crystal & symmetry & system & functional & result \\
\hline
rhombohedral Ca2 Co1 Si1 & R3m, no. 160 & - & r²SCAN+rVV10 & mean Bader charge on calcium atoms 1.01 e; mean Bader charge on cobalt atoms -1.25 e; mean Bader charge on silicon atoms -0.77 e \\
WCo2Pt & I-4m2 & (100) surface, 7.3 Å film & SevenNet-l3i5 (machine-learned potential) & surface energy 2.53 J m⁻² \\